Computed values

| Crystal | Symmetry | Method | Remark | Total magnetic moment [μB/formula unit] |
|---|---|---|---|---|
| Ti2V3W2 | R-3m | r²SCAN | - | 0.00 |
| NaCl-type BaO | - | HSE06 | - | 0.00 |
| B20 MnSi | - | r²SCAN | - | 2.0 |
| CdCoNiIn | F-43m | WC | not the ground state | 0.68 |
| NdRuSiH | P4/nmm, #129 | r²SCAN | 4f moments left out | 0.00 |
| Cu2Ru3O8 | C2/m, #12 | r²SCAN+rVV10 | other calculations of this phase find no net moment | 1.95 |
| TaWOs6 | P63/mmc, #194 | PBE | - | 0.00 |
| MgNbB4 | Immm, #71 | r²SCAN | - | 0.00 |
| CaY2FeO6 | R-3, #148 | PBEsol | another spin order may be lower | 2.0 |
| La4CoNi3O10 | P-1 | HSE06 | another spin order may be lower | 5.00 |
| tetragonal YC2 | I4/mmm, #139 | rev-vdW-DF2 | - | 0.00 |
| Cs2PbBrF5 | I4mm, #107 | r²SCAN+rVV10 | - | 0.00 |
| Ca4GdO(BO3)3 | Cm | HSE06 | - | 0.00 |
| MnNiAl2 | P4/mmm, #123 | LDA | - | 1.92 |
| Pb2PdCl6 | P21/c, #14 | HSE06+D3 | - | 0.00 |
| CuTcO4 | R3, #146 | r²SCAN | - | 0.00 |
| VNi3Se4 | Ima2, #46 | r²SCAN | doubtful; another spin order may be lower | 0.61 |
| HoRh2Sn | I4/mmm, #139 | r²SCAN | 4f moments left out | 0.00 |
| BiCo2O6 | P-31m | r²SCAN | the magnetic order is undecided | 1.35 |
| Nb2MoFe | P4/mmm, #123 | r²SCAN | - | 1.33 |
| La7TbBi7IO32 | P1, #1 | r²SCAN | 4f moments left out | 0.00 |
| KScGeO4 | Pnma | r²SCAN+rVV10 | - | 0.00 |
| MnFeSb | P63mc, #186 | r²SCAN | - | 0.00 |
| V2MoWO10 | P-4, #81 | PBEsol | not the ground state | 1.95 |